Simulation summary

Sn2PdLa2 [C2/m, #12] / r2SCAN / 5s orbital population per Sn atom (occupied states): 1.3 / occupied Sn 5s band centre relative to E_F: -7.44 eV / 5p orbital population per Sn atom (occupied states): 2.8 / occupied Sn 5p band centre relative to E_F: -2.16 eV
ZnPb2I6 [P-31m, #162] / r²SCAN+D3(BJ) / minimum optical phonon frequency ω_min at the Γ point (imaginary modes negative): 10.22 1/cm
ThOSe [P4/nmm, #129] / r2SCAN / E_f: -3.23 eV per atom
MgCuAcSe3 [P2_1/m, #11] / r2SCAN / E_f: -1.51 eV per atom
BiNbSe [C2/m] / r2SCAN / avg. Bader charge (Bi): -0.11 e / avg. Bader charge (Nb): 1.05 e / avg. Bader charge (Se): -0.94 e
Ra(OH)Cl [Pnma] / r2SCAN / minimum O–H interatomic distance: 0.97 Å / minimum H–Cl interatomic distance: 2.39 Å / minimum Ra–O interatomic distance: 2.72 Å
Cr0.375W0.625Te2 [P6_3/mmc, #194], chemically disordered alloy / r²SCAN+rVV10 / cell volume per atom: 25.9 Å³/atom
UCdNa2Cl8 [P2/m, #10] / r²SCAN+U / electron DOS effective mass: 9.9 m₀ / effective density of states at the conduction band edge at room temperature: 7.8e+20 cm⁻³ / spacing of the two lowest conduction bands in the spin channel of the CBM: 0.00 eV / energy of the opposite-spin conduction band minimum above the CBM: 0.93 eV / hole effective mass: 31 m₀ / hole density-of-states effective mass: 11 m₀
MnGaGe [P4/nmm], +1.5% shear strain between [110] and [001] / PBEsol+DMFT / largest persistent d-electron local moment in the paramagnet: 2.422 Bohr magnetons / largest instantaneous d-shell magnetic moment: 2.905 Bohr magnetons
AgLi2SbS4 [I-42m, #121] / MACE-MPA-0 (machine-learned potential) / cell volume per atom: 22.9 Å³/atom
Mn2MgO3 [Immm, #71] / r²SCAN+rVV10 (remark: not the ground state) / maximum local spin moment: 4.385 Bohr magnetons
Pt4PdMg [P2_1/m, #11] / r2SCAN / 450 nm reflectance: 60 % / 550 nm reflectance: 67 % / 633 nm reflectance: 71 % / 650 nm reflectance: 72 %
NaInSnF6 [P42nm] / r2SCAN / energy above the ground-state hull: 52 meV per atom / cohesive energy per atom: 4.02 eV per atom / crystallographic density D_x: 4.28 g/cm3 / formation energy with SOC: -2.681 eV per atom
Rh3TmB [Pm-3m, #221] / r2SCAN / avg. Bader charge (Tm): 1.69 e / avg. Bader charge (Rh): -0.55 e / avg. Bader charge (B): -0.04 e
melt-quenched amorphous Se0.7Sb0.24Ge0.06 / r²SCAN with HSE06's shift (remark: a learned potential made the glass) / refractive index (1550 nm): 3.026
FeC6Ge2N6 [P-3], on the lattice of FeC6Sn2N6 / RS-DDH / calculated min. direct gap: 6.113 eV
OsCl2F2 [Cmmm, #65] / r²SCAN+rVV10 shifted to the HSE06 gap / long-wavelength index of refraction: 2.09 / electronic dielectric constant: 4.36 / refractive index at a wavelength of 589 nm: 2.19 / birefringence in the long-wavelength limit: 0.391 / optical birefringence at 589 nm: 0.473 / Abbe number (ν_d): 10
Nb4O5 [P4_2/nmc, #137] / PBEsol+DMFT at 600 K / minimum of the magnetic-ion character at the VBM and at the CBM (DMFT, 0 if gapless or if the gap is set by a wide band): 0.00 %
TaHfS3Se [Pm, #6], free-standing 2D crystal, 2-layer stack / r²SCAN+D3(BJ) / cleavage energy E_cl: 0.43 J m⁻²
SrBiS2F [P4/nmm], (112) surface, ending in S (out of SrS) over Bi, half a plane of F, S, Sr (out of SrS) and SrS / r²SCAN+rVV10 / perpendicular relaxation of the outermost sulfur atoms away from the slab's central plane: -0.17 Å
In3VTi4 [I4/mmm, #139], +3% strain applied along the [100] axis / r2SCAN / c: 13.19 Å / crystallographic density D_x: 6.751 g/cm3 / avg. NN distance r_NN: 2.803 Å / min. Ti–1NN distance: 2.781 Å / distance from Ti to its farthest first-shell neighbor: 3.308 Å / average transverse strain: -0.999 %
CuSeF6 [P-1, #2] / r²SCAN+U / magnetization M: 0.00 μB/atom
Al5Au5Sr2 [Amm2, #38] / r2SCAN / elastic stiffness constant C44: 38.5 GPa / elastic stiffness constant C55: 47.5 GPa / elastic stiffness constant C66: 38.1 GPa
Sr3PN [Pm-3m, #221], mobile electrons / HSE06 + spin-orbit coupling / maximum S²σ/τ at room temperature: 5.2 ×10¹⁰ W/(m K² s) / maximum S²σ/τ at 600 K: 15 ×10¹⁰ W/(m K² s) / maximum S²σ/τ at 900 K: 31 ×10¹⁰ W/(m K² s)
Pd3TlO4 [Fm-3m, #225] / r2SCAN / electric field gradient (EFG) V_zz at oxygen nuclei: -6.88 ×10²¹ V/m² / EFG asymmetry parameter η at the O site: 0.00 / size of the O NMR quadrupolar coupling C_Q: 4.26 MHz / highest zero-field quadrupole resonance frequency of the O nuclei: 1.28 MHz
InMoRh2 [P4/mmm, #123] / r2SCAN / 450 nm reflectance: 54 % / 550 nm reflectance: 61 % / 633 nm reflectance: 62 % / 650 nm reflectance: 62 %
Pd2PtCu [Cmcm] / r2SCAN / free-carrier plasma frequency: 4.68 eV / √⟨v_F²⟩: 3.11 ×10⁵ m/s / ρ_0 × λ: 8.71 ×10⁻¹⁶ Ω m² / smallest principal plasma frequency: 4.40 eV / highest plasma frequency ω_p in any direction: 4.87 eV / resistivity–mean free path product along the best axis: 7.40 ×10⁻¹⁶ Ω m²
actinium dihydride (111) on top of gallium arsenide (111)B, fit 2 / r²SCAN+rVV10 / minimum interfacial distance: 3.17 Å / interfacial dipole energy: -2.97 eV
IrCs2Cl4F2 [C2/m, #12] / HSE06 / calculated VBM–CBM gap: 1.67 eV
Al3IrY3Ge2 [P-62m, #189] / r2SCAN (remark: metallic, and in good metals electrons carry most of the heat) / bulk modulus divided by modulus of rigidity: 1.38 / longitudinal sound velocity v_L: 5.61 km s⁻¹ / transverse elastic wave velocity v_t: 3.41 km s⁻¹ / average sound speed v_avg: 3.76 km s⁻¹ / Debye temperature T_D: 415 K / minimal lattice thermal conductivity (k_min): 0.95 W/(m·K)
VTa5 [P4/mmm, #123] / HSEsol / minimum optical phonon frequency ω_min at the Γ point (imaginary modes negative): 48.05 1/cm
La3Ir0.625Nb0.375O7 [Cmcm], random alloy / r2SCAN / E_f: -3.13 eV per atom